compound & space group & functional & result \\
\hline
NbSiC$_{2}$ & P3m1 & GGA-PBEsol & unit cell volume 145.4 Å³; number of atoms in the cell 12 \\
BaFKNb2O5 & P4/mmm & r²SCAN & unit-cell volume 137.0 Å³; number of atoms in the cell 10; volume per atom 13.70 Å³ \\
rock-salt RbH & - & PET-OMAD-S (machine-learned potential) & volume of the conventional unit cell 208.9 Å³; number of atoms in the cell 8; volume per atom 26.11 Å³ \\
HfZr5C3N3 & P3m1 & GGA-PBEsol & unit cell volume (Z = 1) 146.4 Å³ \\
TiTaMn$_{2}$Rh$_{2}$Al$_{2}$ & P$\bar{4}$m2 & r²SCAN & cell volume V (8 atoms) 109.5 Å³ \\
GePbCSn & P-4m2 & MACE-MPA-0 (machine-learned potential) & unit cell volume (Z = 2) 185.9 Å³ \\
calcium manganese iron silicide Ca$_{2}$MnFeSi$_{2}$ & P$\bar{4}$m2 & GGA-PBEsol & cell volume V (Z = 1) 112.4 Å³; volume per atom 18.73 Å³ \\
platinum silicide Pt$_{6}$Si$_{5}$ & P2$_{1}$/m & r²SCAN & unit-cell volume (22 atoms) 336.6 Å³ \\
NbRh2Al5 & Cm & PET-OMAD-S (machine-learned potential) & volume of the unit cell 237.6 Å³; number of atoms in the cell 16 \\
Cd$_{3}$S$_{2}$Se & C2/c & rev-vdW-DF2 & conventional cell volume 523.3 Å³; number of formula units Z 4 \\
Ca$_{4}$Ge$_{2}$S$_{3}$ & P6$_{3}$/mmc & r²SCAN+rVV10 & cell volume V (Z = 2) 416.7 Å³ \\
Au2SnGeTe4 & Fmm2 & GGA-PBEsol & unit cell volume (32 atoms) 997.9 Å³ \\
potassium copper telluride KCu$_{3}$Te$_{3}$ & C2/m & r²SCAN+rVV10 & volume of the unit cell (28 atoms) 737.2 Å³ \\
lutetium vanadium cobalt antimonide LuVCo$_{2}$Sb$_{2}$ & R3m & DFT-LDA & conventional cell volume (hexagonal axes, 18 atoms) 306.0 Å³ \\
Sr$_{4}$Sb$_{2}$O & I4mm & GGA-PBEsol & cell volume (Z = 2) 416.0 Å³; volume per atom 29.72 Å³ \\
intermetallic Pt$_{3}$Au & Pm$\bar{3}$m & EAM (force field) & conventional cell volume (4 atoms) 64.55 Å³ \\
Y$_{3}$Zr$_{5}$O$_{3}$N$_{4}$ & R3m & r²SCAN & cell volume V (hexagonal axes, Z = 3) 618.3 Å³; volume per atom 13.74 Å³ \\
SrCuAsF & P4/nmm & r²SCAN & unit cell volume 145.0 Å³; number of formula units Z 2 \\
YCdIn & P-3m1 & r²SCAN & volume of the unit cell (Z = 2) 151.3 Å³ \\
Cs$_{4}$RbCuO$_{2}$Se & P4/mmm & r²SCAN+rVV10 & unit cell volume 307.8 Å³; number of formula units Z 1 \\
barium aluminum tantalum oxide Ba$_{2}$AlTaO$_{6}$ & Fm$\bar{3}$m & GGA-PBEsol & unit-cell volume 505.5 Å³; number of atoms in the cell 40 \\
hafnium mercury nitride Hf$_{3}$Hg$_{2}$N$_{2}$ & R$\bar{3}$m & r²SCAN & unit cell volume (hexagonal axes) 331.6 Å³; number of atoms in the cell 21 \\
Ni5Co2Sn & I4/mmm & GGA-PBEsol & unit cell volume (Z = 2) 183.1 Å³; volume per atom 11.44 Å³ \\
intermetallic CuAl & Cmcm & r²SCAN & unit cell volume 106.4 Å³; number of atoms in the cell 8 \\
manganese oxide MnO & P6$_{3}$/m & r²SCAN+U & cell volume 192.2 Å³; number of formula units Z 6 \\
Zn2Cr7Se3S6 & P-31m & r²SCAN+U & conventional cell volume (18 atoms) 313.4 Å³ \\
Pb2ZrSnO6 & P4/mmm & GGA-PBEsol & volume of the conventional unit cell (Z = 1) 138.7 Å³ \\
mullite-type BiMn$_{2}$O$_{5}$ & - & GGA-PBE & conventional cell volume 377.3 Å³; number of atoms in the cell 32 \\
cesium calcium sulfide Cs$_{2}$CaS$_{2}$ & Ibam & r²SCAN & unit cell volume (Z = 4) 762.0 Å³; volume per atom 38.10 Å³ \\
alpha-Ga$_{4}$GeO$_{8}$ & - & MACE-MPA-0 (machine-learned potential) & cell volume (26 atoms) 293.9 Å³; volume per atom 11.30 Å³ \\
indium gallium sulfide InGaS$_{3}$ & C2/m & r²SCAN & unit-cell volume (20 atoms) 436.9 Å³ \\
scandium selenide Sc$_{2}$Se$_{3}$ & C2/m & r²SCAN & unit cell volume (20 atoms) 483.6 Å³ \\